Compound	Symmetry	Case	Theory	Remark	Result
Rb2SiH6	Fm-3m, cubic	-	LDA	-	highest Γ-point phonon frequency of the simulation cell 1748 cm^-1; polycrystalline Poisson's ratio ν (Hill average) 0.281; isotropic aggregate VP 3.781 km/s; isotropic aggregate VS 2.088 km/s; elastic Debye temperature θD 292.8 K
MgCd3SeTe3	C2	on the lattice of MgMn3SeTe3	PET-OMat-S (machine-learned potential)	doubtful	highest Γ-point phonon frequency of the simulation cell 290.3 cm^-1
Al2LiAgSe4	I-4, tetragonal	-	HSE06	-	highest Γ-point phonon frequency of the simulation cell 369.8 cm^-1